DFT results

Calculations on RbNa2PdO2 in Pnnm, orthorhombic with r²SCAN yield a magnetic moment per atom of 0.00 Bohr magnetons per atom.

Calculations on Mo2Rh3Co3 in Amm2, orthorhombic with TM yield a magnetic moment per atom of 0.27 Bohr magnetons per atom.